First-principles data

BeZrIrAl (P-43m) by DFT (PBEsol) => energy of formation -0.49 eV per atom